DFT results

When Hf2Zr2O (space group P4/mmm) is calculated with r2SCAN meta-GGA, the magnetic moment is 0.00 μB per atom.
We ran r2SCAN+U on TiV2O4 (space group Cmmm) and found that its magnetic moment is 0.00 μB per atom.
When BaLaThAu3Bi4 (space group Cc) is calculated with r2SCAN meta-GGA, the magnetic moment is 0.00 μB per atom.
We ran HSE06 hybrid DFT on LaMgBiO (space group P4/nmm) and found that its magnetic moment is 0.00 μB per atom.
When GaAlN2 (space group Pna21) is calculated with HSE06 hybrid DFT, the magnetic moment is 0.00 μB per atom.
We ran DFT (PBEsol) on CrAl3 (space group I4/mmm) (under uniaxial strain of +1% in the [001] direction) (remark: not the ground state) and found that its magnetic moment is 0.52 μB per atom.
We ran r2SCAN meta-GGA on WPt6Ga (space group P4/mmm) and found that its magnetic moment is 0.00 μB per atom.
We ran r2SCAN meta-GGA on ZrCoNiSi2 (space group I-4m2) and found that its magnetic moment is 0.00 μB per atom.
We ran r2SCAN meta-GGA on Hf2NbFe8Al (space group P3m1) and found that its magnetic moment is 1.24 μB per atom.
We ran r2SCAN meta-GGA on TiFeCuAl (space group F-43m) and found that its magnetic moment is 0.00 μB per atom.
We ran DFT-LDA on TiRuNiAl (space group F-43m) (in the TiFeNiAl lattice) and found that its magnetic moment is 0.00 μB per atom.
We ran r2SCAN meta-GGA on YFe3Co2 (space group P6/mmm) and found that its magnetic moment is 1.80 μB per atom.
When CuGeAsS (space group R3m) is calculated with HSE06 hybrid DFT, the magnetic moment is 0.00 μB per atom.
We ran optB86b-vdW on Ga8P8TeSe31 (space group P1) and found that its magnetic moment is 0.00 μB per atom.
We ran r2SCAN meta-GGA on NaCr3S5 (space group C2/m) and found that its magnetic moment is 0.00 μB per atom.
When W2OF8 (space group P1) is calculated with r2SCAN+U+rVV10, the magnetic moment is 0.00 μB per atom.
We ran r2SCAN+rVV10 on VTeS (space group C2/m) (remark: the magnetic order is undecided) and found that its magnetic moment is 0.00 μB per atom.
When NiInO3 (space group P21/c) is calculated with HSE06 hybrid DFT, the magnetic moment is 0.20 μB per atom.
We ran DFT (PBEsol) on Co8BC3 (space group C2/m) (spins alternating (001) planes) (remark: doubtful) and found that its magnetic moment is 0.06 μB per atom.
When Pt5CoAl4 (space group P4/mmm) is calculated with DFT-LDA, the magnetic moment is 0.18 μB per atom.
When NdGa3(BO3)4 (space group R3) is calculated with r2SCAN+rVV10 (remark: 4f moments left out), the magnetic moment is 0.00 μB per atom.
When Ti(SeO3)2 (space group P21/c) is calculated with r2SCAN meta-GGA, the magnetic moment is 0.00 μB per atom.
When Ti3Cu2O (space group P4132) is calculated with r2SCAN meta-GGA (remark: the magnetic order is undecided), the magnetic moment is 0.00 μB per atom.
When EuMnOSe (space group Cmc21) is calculated with r2SCAN meta-GGA, the magnetic moment is 0.00 μB per atom.